Task: estimate the r2SCAN result for ZnAl10O16 in R3m (at 300 K).
Answer: frequency below which phonons contribute 50% of κ_L 97 cm⁻¹ and frequency below which phonons contribute 90% of κ_L 226 cm⁻¹

Q: What does r2SCAN give for RbNCO in R3m (in the KNCO lattice) (remark: without LO-TO splitting)?
A: The ω_max(Γ) is 2260 cm⁻¹.

Q: What does LDA give for Se_i^0 in YTlSeTe in P-6m2 (32-atom host supercell)?
A: The theoretical width of the largest electronic gap close to E_F is 0.773 eV and the theoretical energy gap between occupied and unoccupied states is 0.773 eV.

Q: What does r2SCAN give for Co59Fe30Nb11 glass (remark: a learned potential made the glass)?
A: The volumetric mass density is 8.53 g cm⁻³.

Q: What does r²SCAN+SOC give for Ni9Pt2Sb in P4/mmm?
A: The net spin magnetization is 0.47 T.

Task: estimate the PBEsol result for KReBr6 in R-3 (under biaxial strain of -1% in the (0001) plane).
Answer: mean atomic volume 31 Å^3/atom

Q: What does r2SCAN give for ScZrGa4 in Imm2?
A: The DOS at the Fermi level is 0.37 per eV per atom.

Q: What does r²SCAN+SOC give for Ti3CrIn2C2 in P3m1?
A: The net spin magnetization is 0.19 T.

Q: What does r2SCAN give for TiPtAu in P4/nmm?
A: The free-carrier plasma frequency is 3.91 eV, the rms band velocity at the Fermi level is 4.78 ×10⁵ m/s, the figure of merit ρ_0λ is 16.4 ×10⁻¹⁶ Ω m², the minimum plasma frequency is 2.98 eV, the maximum plasma frequency is 4.30 eV and the ρ_0λ along the best axis is 14.1 ×10⁻¹⁶ Ω m².

Task: estimate the r2SCAN result for Nb2CoRh in P4/mmm.
Answer: R at λ = 450 nm 56 %, R at λ = 550 nm 60 %, R at λ = 633 nm 63 % and R at λ = 650 nm 64 %

Task: estimate the r2SCAN result for Y2Pd3AuSi4 in P-4m2.
Answer: R at λ = 450 nm 41 %, R at λ = 550 nm 46 %, R at λ = 633 nm 54 % and R at λ = 650 nm 55 %

Q: What does r2SCAN give for In2P2O7 in P21/c?
A: The electron Fröhlich coupling constant is 6.11, the hole–LO-phonon Fröhlich coupling α_h is 15.1 and the average ħω_LO is 32 meV.